{"formula": "PtAlO2", "sg": "R-3m", "xc": "DFT-r2SCAN", "distance to the convex hull [meV/atom]": 0.0, "cohesive energy Ec [eV/atom]": 5.94, "Fermi-level density of states [per eV per atom]": 0.12, "bare Sommerfeld coefficient [mJ/(mol K²)]": 1.16, "mass per unit volume [g/cm³]": 10.17, "ΔHf (incl. SOC) [eV/atom]": -2.198}
{"formula": "Ti2Co4CuRh", "sg": "P4/mmm", "case": "at 10 GPa", "xc": "PBEsol+DMFT", "γel [mJ/(mol K²)]": 30.048}
{"formula": "Ti4V2Sn3C3", "sg": "C2/c", "xc": "DFT-r2SCAN", "distance to the convex hull [meV/atom]": 28, "cohesive energy Ec [eV/atom]": 5.71, "Fermi-level density of states [per eV per atom]": 0.57, "bare Sommerfeld coefficient [mJ/(mol K²)]": 16.1, "mass per unit volume [g/cm³]": 6.60, "ΔHf (incl. SOC) [eV/atom]": -0.648}
{"formula": "Sr3Pt2Ge4", "sg": "C2/m", "xc": "DFT-r2SCAN", "distance to the convex hull [meV/atom]": 75, "cohesive energy Ec [eV/atom]": 4.39, "Fermi-level density of states [per eV per atom]": 0.39, "bare Sommerfeld coefficient [mJ/(mol K²)]": 8.28, "mass per unit volume [g/cm³]": 7.32, "ΔHf (incl. SOC) [eV/atom]": -0.799}
{"formula": "ScWF6", "sg": "R-3", "xc": "r2SCAN+U", "phonon entropy Sph(50 K) [J/(mol K)]": 19.2, "phonon entropy Sph(100 K) [J/(mol K)]": 62.4, "phonon entropy Sph(200 K) [J/(mol K)]": 142.4, "phonon entropy Sph(298 K) [J/(mol K)]": 204.8, "phonon entropy Sph(600 K) [J/(mol K)]": 331.2, "phonon entropy Sph(1000 K) [J/(mol K)]": 429.6}
{"formula": "Cr3Co", "sg": "Pm-3n", "xc": "PBEsol+DMFT", "γel [mJ/(mol K²)]": 26.332}
{"formula": "Zr4CoSi", "sg": "P4/mcc", "xc": "DFT-r2SCAN", "distance to the convex hull [meV/atom]": 79, "cohesive energy Ec [eV/atom]": 5.80, "Fermi-level density of states [per eV per atom]": 0.89, "bare Sommerfeld coefficient [mJ/(mol K²)]": 12.60, "mass per unit volume [g/cm³]": 6.59}
{"formula": "CaSc2S4", "sg": "Pnma", "xc": "DFT-r2SCAN", "CV,m at 50 K [J/(mol K)]": 28.0, "CV,m at 100 K [J/(mol K)]": 86.1, "CV,m at 200 K [J/(mol K)]": 141.4, "CV,m at 298 K [J/(mol K)]": 158.2, "CV,m at 600 K [J/(mol K)]": 170.1, "CV,m at 1000 K [J/(mol K)]": 172.9}